## RhC₆N₆H₃ in P-31m
PET-OMat-S (machine-learned potential) results
C44: 66.17 GPa
νH: 0.308
polycrystalline longitudinal sound velocity: 6.381 km/s
polycrystalline transverse sound velocity: 3.361 km/s
elastic Debye temperature θD: 464.7 K

## amorphous 56.5SiO₂–30.5CaO–13Al₂O₃ (mol%)
r2SCAN+rVV10 results
remark: a learned potential made the glass; this method failed its lab check; its conductivities tend to be low
Allen-Feldman thermal conductivity at 300 K: 0.883 W/(m K)
300 K thermal diffusivity: 0.448 mm²/s